{"compound": "Ca7Ce8H48InRe8", "space_group": "F-43m, cubic", "method": "r2SCAN", "unit cell volume [Å³]": 3174, "number of atoms in the cell": 288, "volume per atom [Å³]": 11.02}
{"compound": "CdCuI3", "space_group": "C2/m, monoclinic", "method": "r²SCAN+D3(BJ)", "unit cell volume (20 atoms) [Å³]": 658.5, "volume per atom [Å³]": 32.92}
{"compound": "MgO8Sc4Zn", "space_group": "F-43m, cubic", "method": "PBE", "unit cell volume [Å³]": 685.7, "number of formula units Z": 4}
{"compound": "Al7Ti3", "space_group": "Cmmm, orthorhombic", "method": "r2SCAN", "unit cell volume [Å³]": 312.4, "number of formula units Z": 2}
{"compound": "ordered Ga2Se0.5Te2.5", "space_group": "R-3m, rhombohedral", "method": "rVV10", "unit cell volume (hexagonal axes) [Å³]": 816.6, "number of atoms in the cell": 30}
{"compound": "CrN", "space_group": "I4/mmm", "method": "PBEsol", "unit cell volume [Å³]": 33.76, "number of formula units Z": 2, "volume per atom [Å³]": 8.440}
{"compound": "BaUO2F4", "space_group": "I-4", "method": "r2SCAN", "unit cell volume (Z = 2) [Å³]": 348.2}
{"compound": "HfN4Sc4", "space_group": "I4/m, tetragonal", "method": "PBEsol", "unit cell volume (18 atoms) [Å³]": 226.1}